Calculated properties

PBEsol gives Mg2Pd3Sn in #164 a cell volume (6 atoms) of 96.98 Å³. r2SCAN predicts that BaY4Pt5 in Pnma has a cell volume (40 atoms) of 937.6 Å³ and a volume per atom of 23.44 Å³. r2SCAN gives LiIn3As2S2 in #115 a cell volume of 204.3 Å³ and a number of atoms in the cell of 8. MACE-MPA-0 (machine-learned potential) gives Cd2Si2P3Bi in #5 a cell volume of 390.7 Å³ and a number of formula units Z of 2. r2SCAN predicts that CePd2Al2In6 in C2/m has a cell volume (22 atoms) of 479.1 Å³. HSE06 predicts that PdTe5 in #10 has a cell volume of 174.9 Å³ and a number of atoms in the cell of 6. r2SCAN+SOC gives NbRuSb half-Heusler a cell volume of 233.9 Å³ and a number of atoms in the cell of 12. PET-MAD-S 1.6 (machine-learned potential) gives CsRbNaScF6 in #216 a cell volume (Z = 4) of 658.2 Å³. PET-OMat-S (machine-learned potential) gives Sc2N in #166 a cell volume (hexagonal axes, 18 atoms) of 292.0 Å³. r2SCAN predicts that Al4SiC2 in #6 has a cell volume (70 atoms) of 925.4 Å³. r2SCAN predicts that CaSi2O5 in #2 has a cell volume of 330.2 Å³ and a number of atoms in the cell of 32. r2SCAN gives Ga5N3As2 in #5 a cell volume (20 atoms) of 303.5 Å³ and a volume per atom of 15.18 Å³.